Computed values

* Ag2ZnSnTeS3 (No. 8), for T = 300 K: r²SCAN+rVV10 median phonon mean free path for heat conduction 5.7 nm, median group speed of heat-conducting phonon modes 1.5 km/s, κ-weighted median phonon relaxation time 3.6 ps
* InAl7N8 (Cm), at 300 K: DFT-r2SCAN median phonon mean free path for heat conduction 420 nm, median group speed of heat-conducting phonon modes 4.8 km/s, κ-weighted median phonon relaxation time 86 ps
* Sr3PtO6 (No. 148), for T = 300 K: DFT-r2SCAN median phonon mean free path for heat conduction 64 nm, median group speed of heat-conducting phonon modes 2.5 km/s, κ-weighted median phonon relaxation time 23 ps
* hexagonal magnesium diboride, for T = 300 K: DFT-r2SCAN median phonon mean free path for heat conduction 28 nm, median group speed of heat-conducting phonon modes 7.0 km/s, κ-weighted median phonon relaxation time 5.0 ps
* BaFe(SeO4)2 (No. 2), for T = 600 K: r²SCAN+U median phonon mean free path for heat conduction 4.9 nm, median group speed of heat-conducting phonon modes 2.3 km/s, κ-weighted median phonon relaxation time 1.8 ps
* La2CoCrO6 (No. 14), for T = 600 K: r²SCAN+U median phonon mean free path for heat conduction 17 nm, median group speed of heat-conducting phonon modes 3.1 km/s, κ-weighted median phonon relaxation time 4.8 ps
* CdGa2SnAs4 (No. 121), for T = 600 K: r²SCAN+rVV10 median phonon mean free path for heat conduction 77 nm, median group speed of heat-conducting phonon modes 2.3 km/s, κ-weighted median phonon relaxation time 34 ps
* TiSnGeO6 (No. 163), for T = 300 K: DFT-r2SCAN median phonon mean free path for heat conduction 89 nm, median group speed of heat-conducting phonon modes 4.1 km/s, κ-weighted median phonon relaxation time 15 ps